Calculations on KCeBr3 (C2/m) with r²SCAN+U yield a density of states effective mass for electrons of 5.3 m0, a conduction band effective density of states Nc at 300 K of 3.1e+20 cm⁻³, an E(next same-spin CB) − E(lowest CB) of 0.00 eV, an exchange splitting between the conduction band minima of the two spin channels of 0.03 eV, an effective hole mass of 5.9 m0 and a density-of-states mass md* for holes of 3.5 m0.
With r2SCAN meta-GGA, we obtain for AlNi4Rh2Ge5 (I4/mmm) a lowest zone-center optical phonon frequency (negative if imaginary) of -48.45 1/cm.
Calculations on GaAuZr6 (Pm-3) with r2SCAN meta-GGA yield an incompressibility of 113 GPa.
With rVV10, we obtain for a sheet of Ni2TeSe3 (R-3m) (2 layers) a cleavage energy of 0.57 J/m^2.
With r²SCAN+rVV10, we obtain for the Nb3Si2(100) (P4/mbm)/tantalum(110) (Im-3m) interface a separation work of 4.17 J/m^2, a shortest interfacial contact distance of 2.48 angstrom and a Φ(Nb3Si2) − Φ(Ta) of -1.53 eV.
With r2SCAN meta-GGA, we obtain for SnHgSe (P3m1) a cell volume per atom of 29.1 Å^3/atom.
Calculations on the (100) surface of BaCu2Sn2 (C2/m) with r²SCAN+rVV10 yield a surface energy of 0.84 J/m^2.
With GGA-PBEsol, we obtain for CsNbO3 (P4mm) an elastic constant C33 of 58.97 GPa, an elastic constant C44 of 26.87 GPa, a Poisson's ratio (Hill) of 0.304, a vL (polycrystal) of 4.633 km/s, a transverse sound velocity vt of the polycrystalline aggregate of 2.457 km/s and a θD from the mean sound velocity of 314.0 K.
With r2SCAN meta-GGA, we obtain for ErCu(TeO3)2Br (P21/c) an elastic stiffness constant C46 of -6.6 GPa.
With HSE06 hybrid DFT, we obtain for Al2CuAg2(010) surface (Imm2) (t_film = 5.6 Å) a computed electronic band gap of 0.00 eV.
With PET-OMat-S (machine-learned potential), we obtain for RhRbTe2 (R-3m) (remark: without LO-TO splitting) a top zone-centre optical mode of 193 1/cm.
With r²SCAN+U, we obtain for Ba2Co9O14 (R-3) a density of states effective mass for electrons of 2.9 m0, a conduction band effective density of states Nc at 300 K of 1.2e+20 cm⁻³, an E(next same-spin CB) − E(lowest CB) of 0.05 eV, an exchange splitting between the conduction band minima of the two spin channels of 0.12 eV, an effective hole mass of 5.8 m0 and a density-of-states mass md* for holes of 9.5 m0.
Calculations on YBiSe3 (R3m) with r²SCAN+rVV10 shifted to the HSE06 gap yield a computed E_onset − Eg of 0.13 eV, a lowest photon energy with direct absorption coefficient α_dir ≥ 10 μm⁻¹ of 2.30 eV, a direct absorption coefficient at 589 nm of 5.2 per μm and an ideal solar cell efficiency for a 0.5 μm thick absorber with direct absorption only of 26.8 %.
Calculations on Zn2Sr2O2TeS (P3m1) with HSE06 + spin-orbit coupling yield an intrinsic electrical conductivity divided by the relaxation time at 900 K of 0.0014 ×10¹⁸ per Ω m s.
With r²SCAN+U shifted to the HSE06 gap, we obtain for UNaRb2F8 (I-4m2) a lowest photon energy with direct absorption coefficient α_dir ≥ 1 μm⁻¹ of 5.54 eV, a computed E_onset − Eg of 2.14 eV, a lowest photon energy with direct absorption coefficient α_dir ≥ 10 μm⁻¹ of 5.75 eV, a direct absorption coefficient at 589 nm of 0.00 per μm and an ideal solar cell efficiency for a 0.5 μm thick absorber with direct absorption only of 0.0 %.
Calculations on a thin film exposing the (110) face of RuV (roughly 8 angstroms thick) with PBEsol+DMFT yield a largest local d moment surviving at long times in the paramagnet of 0.475 Bohr magnetons, a highest instantaneous on-site magnetic moment of the d electrons of 1.997 Bohr magnetons and an effective mass enhancement of 1.343.
Calculations on GaAu4Hf(100) surface (Cmmm) (t_film = 7.3 Å) with HSE12s yield a computed electronic band gap of 0.00 eV.
With r2SCAN meta-GGA, we obtain for Ga3Zn3Hf (R-3m) ((0001) plane strained biaxially by -1%) a lattice strain perpendicular to the (0001) planes of 0.462 %.
Calculations on Co3Si (P63/mmc) (uniaxial [1-100] strain of -3%) with GFN1-xTB (tight binding) yield a strain energy of 6.727 meV per atom and a σ (uniaxial, tension positive) of -6.745 GPa.
With r2SCAN meta-GGA, we obtain for ZnFe2Ti2 (Immm) an average partial charge on titanium by Bader partitioning of 1.23 e, an average partial charge on iron by Bader partitioning of -1.01 e and an average partial charge on zinc by Bader partitioning of -0.43 e.
With r2SCAN meta-GGA, we obtain for Rh2PtAl4 (R-3m) a cell volume per atom of 14.8 Å^3/atom.
Calculations on Pt on La's site in La2ZnPtO6 (P21/c) (in the growth that favours it most) with r²SCAN with HSE06 band edges (remark: further charges may be stable) yield a formation energy E_f of the defect with charge +2 for a Fermi level at the top of the valence band of 1.79 eV, a formation energy E_f of the defect with charge +1 for a Fermi level at the top of the valence band of 1.50 eV, a formation energy E_f of the defect with charge 0 for a Fermi level at the top of the valence band of 2.95 eV and a formation energy E_f of the defect with charge -1 for a Fermi level at the top of the valence band of 4.41 eV.
With HSE06 hybrid DFT, we obtain for Sn3HgCs2Se8 (P212121) a computed minimum direct band gap of 2.19 eV. Experiment gives it a band gap of 1.96 eV (orthorhombic).
Calculations on IrSm3O7 (Pm) with HSE06 hybrid DFT (remark: 4f moments left out) yield a largest magnitude of the magnetisation integrated over one Ir-centred atomic sphere of 0.88 Bohr magnetons and a largest magnitude of the magnetisation integrated over one O-centred atomic sphere of 0.22 Bohr magnetons.